Computed values

Task: estimate the r2SCAN+rVV10 result for K3Bi3SnS8 in R-3m.
Answer: volume of the conventional unit cell (hexagonal axes, Z = 3) 1254 Å³

Task: estimate the PET-OMat-S (machine-learned potential) result for Ni4Co8PdPt3 in P3m1.
Answer: unit cell volume 196.6 Å³ and number of formula units Z 1